Compound & Space group & Functional & Remark & Result \\
\hline
rhombohedral La2NiMnO6 & R-3 & r2SCAN+U & - & elastic modulus c$_{15}$ 21.5 GPa \\
Ag$_{2}$BaF$_{8}$Hf & P2/m & r2SCAN & - & elastic modulus c$_{44}$ 9.5 GPa; elastic modulus c$_{55}$ 12.9 GPa; elastic modulus c$_{66}$ 12.6 GPa; elastic modulus c$_{15}$ -8.4 GPa; elastic modulus c$_{25}$ -7.1 GPa; elastic modulus c$_{35}$ -13.2 GPa \\
GeMgO$_{4}$Zn & P4$_{1}$22 & r2SCAN & - & elastic modulus c$_{11}$ 315 GPa; elastic modulus c$_{12}$ 87.5 GPa; elastic modulus c$_{13}$ 141 GPa; elastic modulus c$_{33}$ 248 GPa; elastic modulus c$_{44}$ 117 GPa; elastic modulus c$_{66}$ 59.1 GPa \\
GaO$_{6}$Tb$_{3}$ & Cmc2$_{1}$ & r2SCAN & - & elastic modulus c$_{44}$ 61.1 GPa; elastic modulus c$_{55}$ 53.2 GPa; elastic modulus c$_{66}$ 52.3 GPa \\
As$_{4}$Ni$_{3}$PdTi$_{2}$Zr & Pm & r2SCAN & - & elastic modulus c$_{11}$ 205 GPa; elastic modulus c$_{12}$ 105 GPa; elastic modulus c$_{13}$ 95.6 GPa; elastic modulus c$_{22}$ 221 GPa; elastic modulus c$_{23}$ 107 GPa; elastic modulus c$_{33}$ 261 GPa \\
Ba$_{3}$Cu$_{4}$O$_{20}$SrY$_{8}$ & Pm & r2SCAN & - & elastic modulus c$_{46}$ 1.9 GPa \\
CoSn$_{2}$Y$_{2}$ & C2/m & r2SCAN & - & elastic modulus c$_{11}$ 148 GPa; elastic modulus c$_{12}$ 43.5 GPa; elastic modulus c$_{13}$ 30.5 GPa; elastic modulus c$_{22}$ 132 GPa; elastic modulus c$_{23}$ 67.1 GPa; elastic modulus c$_{33}$ 129 GPa \\
BaCrO$_{4}$Y & Pnma & r2SCAN+U & - & elastic modulus c$_{44}$ 77.2 GPa; elastic modulus c$_{55}$ 70.5 GPa; elastic modulus c$_{66}$ 68.6 GPa \\
BaBiSb & P2$_{1}$/m & r2SCAN+rVV10 & - & elastic modulus c$_{46}$ 3.2 GPa \\
beta-platinum(II) iodide & P2$_{1}$/c & r2SCAN+rVV10 & - & elastic modulus c$_{11}$ 29.2 GPa; elastic modulus c$_{12}$ 15.1 GPa; elastic modulus c$_{13}$ 11.3 GPa; elastic modulus c$_{22}$ 25.8 GPa; elastic modulus c$_{23}$ 10.0 GPa; elastic modulus c$_{33}$ 37.8 GPa \\
Ag$_{2}$In$_{2}$Se$_{6}$Si & Cc & r2SCAN+rVV10 & - & elastic modulus c$_{46}$ -3.6 GPa \\
IrMg$_{2}$ & Cmcm & r2SCAN & - & elastic modulus c$_{44}$ 38.7 GPa; elastic modulus c$_{55}$ 64.6 GPa; elastic modulus c$_{66}$ 69.8 GPa \\
NaP$_{15}$ & P$\bar{1}$ & r2SCAN+rVV10 & - & elastic modulus c$_{24}$ 8.8 GPa; elastic modulus c$_{25}$ -2.8 GPa; elastic modulus c$_{26}$ 45.0 GPa; elastic modulus c$_{34}$ -1.7 GPa; elastic modulus c$_{35}$ 1.8 GPa; elastic modulus c$_{36}$ 0.8 GPa \\
InNi$_{2}$Tm$_{2}$ & Cmmm & r2SCAN & - & elastic modulus c$_{44}$ 46.9 GPa; elastic modulus c$_{55}$ 55.4 GPa; elastic modulus c$_{66}$ 62.8 GPa \\
As$_{4}$Cd$_{2}$SiSn & I$\bar{4}$ & r2SCAN+rVV10 & - & elastic modulus c$_{11}$ 92.0 GPa; elastic modulus c$_{12}$ 49.3 GPa; elastic modulus c$_{13}$ 52.0 GPa; elastic modulus c$_{33}$ 83.0 GPa; elastic modulus c$_{44}$ 40.2 GPa; elastic modulus c$_{66}$ 37.7 GPa \\
Na$_{2}$IrO$_{3}$ (sodium iridate) & C2/m & r2SCAN & - & elastic modulus c$_{44}$ 49.9 GPa; elastic modulus c$_{55}$ 50.0 GPa; elastic modulus c$_{66}$ 60.0 GPa; elastic modulus c$_{15}$ -12.0 GPa; elastic modulus c$_{25}$ 15.9 GPa; elastic modulus c$_{35}$ 1.9 GPa \\
Nb$_{5}$Zr & Cmmm & r2SCAN & - & elastic modulus c$_{44}$ 8.7 GPa; elastic modulus c$_{55}$ 18.4 GPa; elastic modulus c$_{66}$ 45.4 GPa \\
C$_{14}$H$_{14}$N$_{2}$O & P$\bar{1}$ & r2SCAN+rVV10 & - & elastic modulus c$_{11}$ 17.7 GPa; elastic modulus c$_{12}$ 11.3 GPa; elastic modulus c$_{13}$ 6.8 GPa; elastic modulus c$_{22}$ 30.9 GPa; elastic modulus c$_{23}$ 7.3 GPa; elastic modulus c$_{33}$ 19.6 GPa \\
CaCu2O4 & I41/amd & r2SCAN & elastically unstable & elastic modulus c$_{11}$ 159 GPa; elastic modulus c$_{12}$ 8.5 GPa; elastic modulus c$_{13}$ 15.0 GPa; elastic modulus c$_{33}$ 46.1 GPa; elastic modulus c$_{44}$ -0.1 GPa; elastic modulus c$_{66}$ -26.6 GPa \\
Al$_{2}$GaNi$_{6}$ & P$\bar{3}$m1 & r2SCAN & elastically unstable & elastic modulus c$_{11}$ 327 GPa; elastic modulus c$_{12}$ 149 GPa; elastic modulus c$_{13}$ 101 GPa; elastic modulus c$_{33}$ 366 GPa; elastic modulus c$_{44}$ 44.4 GPa; elastic modulus c$_{14}$ -67.1 GPa \\
AgCa$_{3}$Si$_{3}$ & C2/m & r2SCAN & - & elastic modulus c$_{11}$ 104 GPa; elastic modulus c$_{12}$ 34.7 GPa; elastic modulus c$_{13}$ 31.2 GPa; elastic modulus c$_{22}$ 125 GPa; elastic modulus c$_{23}$ 24.4 GPa; elastic modulus c$_{33}$ 118 GPa \\
Mg3ZrAg2 & P4/mmm & r2SCAN & - & elastic modulus c$_{11}$ 107 GPa; elastic modulus c$_{12}$ 48.0 GPa; elastic modulus c$_{13}$ 57.1 GPa; elastic modulus c$_{33}$ 92.1 GPa; elastic modulus c$_{44}$ 60.5 GPa; elastic modulus c$_{66}$ 34.7 GPa \\
MnScSi$_{2}$ & Pbam & r2SCAN & - & elastic modulus c$_{44}$ 90.9 GPa; elastic modulus c$_{55}$ 104 GPa; elastic modulus c$_{66}$ 91.2 GPa \\
La$_{4}$O$_{12}$Ti$_{3}$ & R$\bar{3}$ & r2SCAN & - & elastic modulus c$_{15}$ -3.1 GPa \\
YCrF6 & C2/m & r2SCAN+U+rVV10 & elastically unstable & elastic modulus c$_{46}$ 16.4 GPa \\
In$_{11}$La$_{3}$Ni & P4/mmm & r2SCAN & - & elastic modulus c$_{11}$ 103 GPa; elastic modulus c$_{12}$ 38.2 GPa; elastic modulus c$_{13}$ 37.4 GPa; elastic modulus c$_{33}$ 103 GPa; elastic modulus c$_{44}$ 26.2 GPa; elastic modulus c$_{66}$ 36.8 GPa \\
Be$_{2}$Nb$_{3}$ & P4/mbm & r2SCAN & - & elastic modulus c$_{11}$ 262 GPa; elastic modulus c$_{12}$ 128 GPa; elastic modulus c$_{13}$ 121 GPa; elastic modulus c$_{33}$ 268 GPa; elastic modulus c$_{44}$ 79.8 GPa; elastic modulus c$_{66}$ 91.8 GPa \\
Heusler Ni2MnGe & Fm-3m & r2SCAN & - & elastic modulus c$_{11}$ 182 GPa; elastic modulus c$_{12}$ 170 GPa; elastic modulus c$_{44}$ 90.8 GPa \\
CuO$_{8}$S$_{2}$Zn & P2$_{1}$/c & r2SCAN & - & elastic modulus c$_{46}$ -2.3 GPa \\
As$_{6}$Sc$_{5}$Zr & C2/m & r2SCAN & - & elastic modulus c$_{46}$ 19.2 GPa \\
FeGaHf & Amm2 & r2SCAN & - & elastic modulus c$_{11}$ 246 GPa; elastic modulus c$_{12}$ 72.1 GPa; elastic modulus c$_{13}$ 81.4 GPa; elastic modulus c$_{22}$ 266 GPa; elastic modulus c$_{23}$ 81.1 GPa; elastic modulus c$_{33}$ 269 GPa \\
Sr2Au2Ga & C2/c & r2SCAN & - & elastic modulus c$_{46}$ 3.0 GPa \\